Calculated properties

formula	space group	system	method	remark	result
CoIr2	P-62m	-	DFT-r2SCAN	-	net magnetic moment μ 0.00 μ_B/atom
InSb2(01-12) surface	P-3m1	-	DFT-r2SCAN	perhaps lowered by a distortion	E_surf 0.31 J/m2
Mg14CoAlO16	Pmmm	-	r2SCAN+U	-	magnitude of e²qQ/h at the Al site 13.5 MHz; highest zero-field quadrupole resonance frequency of the Al nuclei 3.69 MHz
Ta3Ti3Ge2Si	P-62m	-	DFT-PBEsol	doubtful	ab-plane electron-phonon resistivity at 300 K 109.8 μΩ cm; c-axis electron-phonon resistivity at 300 K 132.5 μΩ cm; total EPC strength λ 0.380; electronic mean free path ℓ at 300 K 2.778 nm
Cu2CdSiSSe3	Cm	ε = +1.6% along [100], all other strain components zero	DFT-r2SCAN	-	frequency of the lowest Γ-point optical mode (negative values denote imaginary frequencies) 50.49 cm^-1
KInO2	P63/mmc	-	DFT (LDA)	-	electron effective mass 0.31 mₑ
Na2SrSnTe4	I-42m	-	DFT-PBEsol	-	frequency of the lowest Γ-point optical mode (negative values denote imaginary frequencies) 42.12 cm^-1
Ga4AlP2Sb3	Cm	selenium-on-phosphorus substitution (Se_{P}) (next to 1 Al and 3 Ga), substitution level 1/6	MACE-MPA-0 (machine-learned potential)	-	substitution energy E_sub -0.42 eV